Computed values

## Ni2FeTe6 (C2/m)
HSE06 results
calculated band gap: 0.00 eV

## Ni5Pd2 (Ibam)
r2SCAN results
density: 9.87 g/cm³
energy above competing phases: 113 meV/atom
cohesive energy: 4.39 eV/atom
states at Fermi level: 1.08 per eV per atom